DFT results

## hexagonal ZnO (11-20)/olivine-type BeAl2O4 (101) stack
r²SCAN+rVV10 results
work of separation: 1.66 J/m²
shortest distance across: 1.52 Å
interface dipole: 0.687 eV

## Ag2Ga2TeSe3 [C2], on the lattice of Ag2Al2TeSe3
hybrid DFT (HSE06) results
theoretical band gap: 1.35 eV

## chalcopyrite ZnGeAs2 [I-42d], electrons
r²SCAN + spin-orbit coupling results
remark: The undoped crystal's own electrons and holes change the coefficient by 10 μV/K or more up to 10¹⁸ per cm³ at 900 K, and the second set's often at heavier doping and lower temperature too. Those values hang on the gap, and on giving electrons and holes the same relaxation time. r2SCAN usually makes a gap too narrow. HSE06 gives these bands a gap of 0.96 eV
Seebeck coefficient at 300 K (doping 1e+18 per cm³): -124 μV/K
Seebeck coefficient at 300 K (doping 1e+19 per cm³): -73 μV/K
Seebeck coefficient at 300 K (doping 1e+20 per cm³): -85 μV/K

## Sc3Zn2In(110) surface [P4/mmm], 11.7 Å film
HSEsol results
work function: 4.03 eV

## ThVB4 [Cmmm]
DFT (r2SCAN) results
electrons per atom (filled shells, Th 6d): 2.5
band centre from the Fermi level (filled shells, Th 6d): -3.63 eV
electrons per atom (filled shells, Th 5f): 0.6
band centre from the Fermi level (filled shells, Th 5f): -2.23 eV
electrons per atom (filled shells, V 3d): 3.8
band centre from the Fermi level (filled shells, V 3d): -1.76 eV

## Ga4GeS7 [Pc]
DFT (r2SCAN) results
remark: signs depend on the cell's orientation
ions' part of the Pockels coefficient (r33): 4.41 pm/V
ions' part of the Pockels coefficient (r51): 1.33 pm/V
ions' part of the Pockels coefficient (r42): 0.12 pm/V
ions' part of the Pockels coefficient (r13): -0.17 pm/V
ions' part of the Pockels coefficient (r31): 0.41 pm/V
ions' part of the Pockels coefficient (r23): -0.47 pm/V

## La5C2Br9 [Pnma]
r²SCAN+rVV10 shifted to the HSE06 gap results
refractive index at 589 nm (along a): 2.49
refractive index at 589 nm (along b): 2.34
refractive index at 589 nm (along c): 2.63

## Ba4CuAuSi6 [Fmm2]
AM05 results
density of states within about 0.4 eV of the Fermi level: 0.375 states/eV per atom